Simulation summary

Rb3KBr4 (space group Pm-3m) by r²SCAN+rVV10 → mean Bader effective charge QB of Rb 0.83 e, mean Bader effective charge QB of K 0.85 e, mean Bader effective charge QB of Br -0.84 e
TaZn (space group P4/mmm) by r2SCAN → mean Bader effective charge QB of Ta 0.37 e, mean Bader effective charge QB of Zn -0.37 e
BaAuAl (space group P4/nmm) by r2SCAN → mean Bader effective charge QB of Ba 1.12 e, mean Bader effective charge QB of Au -2.59 e, mean Bader effective charge QB of Al 1.46 e
Ba3MgAu (space group C2/m) by r2SCAN → mean Bader effective charge QB of Ba 0.85 e, mean Bader effective charge QB of Mg -1.14 e, mean Bader effective charge QB of Au -1.40 e